First-principles data

triclinic Li8NbO6 (lithium niobium oxide) (P-1, no. 2)
functional: HSE06 hybrid DFT
computed band gap E_g: 1.95 eV

Ca4MnN4 (P-1)
functional: HSE06 hybrid DFT
computed band gap E_g: 1.37 eV

orthorhombic CsGeB3O7 (Pna2_1, no. 33)
functional: HSE06 hybrid DFT
computed band gap E_g: 6.72 eV
measured: band gap = 5.76 eV

CaBiO3 (R3)
functional: HSE06 hybrid DFT
computed band gap E_g: 1.75 eV

tetragonal NH4I
functional: r2SCAN+rVV10
computed band gap E_g: 4.16 eV

BPN3H9 (P21/c)
functional: HSE06 hybrid DFT
computed band gap E_g: 6.62 eV

orthorhombic SrCaMgPSb (Cmc2_1, no. 36)
functional: OFR2
computed band gap E_g: 1.07 eV

trigonal KPbYBr6 (potassium lead yttrium bromide) (P-31c, no. 163)
functional: HSE06 hybrid DFT
computed band gap E_g: 4.99 eV

ZrSSe (Pnma)
functional: MS1
computed band gap E_g: 1.13 eV
measured: ZrSSe (P-3m1): band gap = 1.46 eV (single crystal, n-type, approximate)

Ga2S3 (I41md), +2% uniaxial strain along [001], other dimensions held
functional: r2SCAN meta-GGA
computed band gap E_g: 3.00 eV
measured: unstrained Ga2S3 (Cc): band gap = 3.2 eV

CsNaSn2Sb2 (R3m)
functional: HSE06 hybrid DFT
computed band gap E_g: 0.51 eV

monoclinic RaPtCl5 (radium platinum chloride) (C2/c, no. 15)
functional: HSE06 hybrid DFT
computed band gap E_g: 0.76 eV

tetragonal Ag2ZnSiTe4 (I-4, no. 82)
functional: an optimally tuned hybrid with spin-orbit coupling
computed band gap E_g: 1.61 eV

K2HgSnTe4 (I-4)
functional: HSE06 hybrid DFT
computed band gap E_g: 1.48 eV

tetragonal Ti3GaC (titanium gallium carbide) (P4/mbm, no. 127), (100) slab, thickness t = 11.6 Å
functional: GGA-PBEsol
computed band gap E_g: 0.00 eV

trigonal ScNb3C2P2 (P3m1, no. 156)
functional: SG4
computed band gap E_g: 0.00 eV

triclinic C13H16Ru (P-1, no. 2)
functional: DD-RSH-CAM
computed band gap E_g: 5.57 eV

monoclinic RbSbO2(001) surface (C2/c, no. 15), thickness t = 7.0 Å
functional: HSE12s+SOC
computed band gap E_g: 3.42 eV

monoclinic Sb2(SO3)2(SO4) (C2/c, no. 15), start: r²SCAN
functional: GW (G0W0 from r2SCAN)
computed band gap E_g: 6.40 eV

monoclinic RbK2PbF8 (rubidium potassium lead fluoride) (P2/m, no. 10)
functional: HSE06 hybrid DFT
computed band gap E_g: 4.30 eV

wurtzite BP (P63mc), +0.5% biaxial strain in the (10-10) plane
functional: HSE06 hybrid DFT
computed band gap E_g: 1.79 eV
measured: unstrained BP (zinc blende, F-43m): band gap = 2.0 eV

tetragonal ordered Pd4Te0.5S0.5 (P-4, no. 81), biaxially strained by -1.6% in the (001) plane
functional: HSE06 hybrid DFT
computed band gap E_g: 0.00 eV

tetragonal URh2Ge2 (uranium rhodium germanide) (I4/mmm, no. 139), +1.6% uniaxial deformation along [100]
functional: GGA-PBEsol
computed band gap E_g: 0.00 eV
measured: unstrained URh2Ge2 (phase not stated): band gap = 0 eV (a metal, no gap)

rhombohedral Mg6SnSSe6 (R3m, no. 160)
functional: HSE06 hybrid DFT
computed band gap E_g: 1.47 eV